Simulation summary

When Hg(AsF6)Cl [C2] is calculated with r2SCAN, the number of 5d electrons per mercury atom in filled states is 9.9, the mean energy of the filled mercury 5d states measured from the valence band edge is -4.43 eV, the number of 4s electrons per arsenic atom in filled states is 0.6, the mean energy of the filled arsenic 4s states measured from the valence band edge is -9.46 eV, the number of 4p electrons per arsenic atom in filled states is 0.9 and the mean energy of the filled arsenic 4p states measured from the valence band edge is -5.67 eV.